zincblende GaP in #216
functional: hybrid DFT (HSE06)
theoretical lowest direct bandgap: 2.72 eV
crystal density: 4.09 g/cc
ΔE vs. competing phases: -453 meV per atom
expt.: smallest direct gap = 2.8 eV, density = 4130 kg/m³ (cubic -43m)

GaN4O4F7 in #1
functional: hybrid DFT (HSE06)
theoretical lowest direct bandgap: 4.90 eV

Tl3BiBr6 in #84
functional: hybrid DFT (HSE06)
theoretical lowest direct bandgap: 3.36 eV
theoretical band gap in the presence of spin-orbit coupling: 2.42 eV

Na5LiBi2 in #187
functional: r2SCAN+rVV10
theoretical lowest direct bandgap: 0.39 eV

LiNbF6 in #12
functional: hybrid DFT (HSE06)
theoretical lowest direct bandgap: 7.46 eV

FeVWO7 in #146
functional: r2SCAN+U
theoretical lowest direct bandgap: 2.82 eV

TiOBr2 in #12
functional: HSE06+D3
theoretical lowest direct bandgap: 2.49 eV
crystal density: 4.42 g/cc
expt.: TiOBr2 (phase not stated): density = 3.42 g/cm³ (293 K)

Li3BO3 in #160
functional: PBE0
theoretical lowest direct bandgap: 8.41 eV
crystal density: 2.16 g/cc

CsSnAs3O6 in #146
functional: DFT (r2SCAN)
theoretical lowest direct bandgap: 3.49 eV

K2ZnF4 in #139
functional: r2SCAN0
theoretical lowest direct bandgap: 9.52 eV
crystal density: 3.46 g/cc
ΔE vs. competing phases: -5 meV per atom

Cr(BF4)F in #15
functional: r2SCAN+rVV10
theoretical lowest direct bandgap: 1.65 eV

BaSn2Te2S in #31
functional: DFT (r2SCAN)
theoretical lowest direct bandgap: 0.77 eV